DFT results

r²SCAN predicts that Y3Pd3Zn8 (space group Immm) has a real dielectric function ε_1(633 nm) of -10 and an imaginary dielectric function ε_2(633 nm) of 15.